With r²SCAN, we obtain for the palladium rhodium telluride PdRhTe (Pnma, orthorhombic) a total magnetic moment per atom of 0.0 μB/atom.
Calculations on Ge₅As₂Te₂ (P3̄m1, trigonal) with r2SCAN+rVV10 yield a total magnetic moment per atom of 0.0 μB/atom.
Calculations on the potassium sodium oxide KNaO (P4/nmm, tetragonal) with r2SCANh yield a total magnetic moment per atom of 0.0 μB/atom.
With r2SCAN+U, we obtain for the nickel technetium fluoride NiTcF₆ (R3̄, rhombohedral) a total magnetic moment per atom of 0.1 μB/atom.
With r²SCAN, we obtain for LiTiNiIn intermetallic (F4̄3m, cubic) a total magnetic moment per atom of 0.0 μB/atom.
Calculations on NaCrVF6 (P312) with r2SCAN+U yield a total magnetic moment per atom of 0.0 μB/atom.
With r2SCAN+rVV10, we obtain for SnBrCl (Pnma) a total magnetic moment per atom of 0.0 μB/atom.
With r²SCAN, we obtain for the strontium manganese molybdenum oxide Sr₂MnMoO₆ (I4/mmm, tetragonal) a total magnetic moment per atom of 0.4 μB/atom.
Calculations on the rubidium sodium molybdenum oxide RbNaMo₃O₁₀ (Pnma, orthorhombic) with r²SCAN yield a total magnetic moment per atom of 0.0 μB/atom.
Calculations on Nb3TeCl7 (P3m1) with r2SCAN+rVV10 yield a total magnetic moment per atom of 0.0 μB/atom.
Calculations on B1 LiCl with HSE06 yield a total magnetic moment per atom of 0.0 μB/atom.
Calculations on InSiHSe₄ (P2, monoclinic) with r2SCAN+rVV10 yield a total magnetic moment per atom of 0.0 μB/atom.
Calculations on the lanthanum germanide LaGe (Cmcm, orthorhombic) with r2SCAN+rVV10 yield a total magnetic moment per atom of 0.2 μB/atom.
Calculations on the vanadium manganese boride VMnB₄ (P6mm, hexagonal) with r²SCAN (remark: the magnetic order is undecided) yield a total magnetic moment per atom of 0.1 μB/atom.
Calculations on Ba₃P₂Se₈ (P3̄m1, trigonal) with r2SCAN+rVV10 yield a total magnetic moment per atom of 0.0 μB/atom.
With PBEsol, we obtain for the cesium palladium telluride Cs₂PdTe₂ (Immm, orthorhombic) a total magnetic moment per atom of 0.0 μB/atom.
With r2SCAN+rVV10, we obtain for the bismuth tantalum sulfide BiTaS₂ (P6̄m2, hexagonal) a total magnetic moment per atom of 0.0 μB/atom.
Calculations on VWNi2B2 (P21/m) with PBE yield a total magnetic moment per atom of 0.0 μB/atom.
With HSE06, we obtain for the sodium copper sulfide NaCu₃S₂ (P3̄m1, trigonal) a total magnetic moment per atom of 0.0 μB/atom.
Calculations on the chromium silicide Cr₃Si (Pm3̄n, cubic) with r²SCAN yield a total magnetic moment per atom of 0.0 μB/atom.
Calculations on the strontium iron hydride SrFeH₈ (P4/nmm, tetragonal) with r²SCAN yield a total magnetic moment per atom of 0.0 μB/atom.
With r²SCAN, we obtain for the lanthanum nickel scandium oxide La₂NiScO₆ (P2₁/c, monoclinic) (remark: the magnetic order is undecided) a total magnetic moment per atom of 0.0 μB/atom.
Calculations on the thorium iridium antimonide ThIrSb (P6₃mc, hexagonal) with r²SCAN yield a total magnetic moment per atom of 0.0 μB/atom.
Calculations on Pd2Sb (Cmc21) with r²SCAN yield a total magnetic moment per atom of 0.0 μB/atom.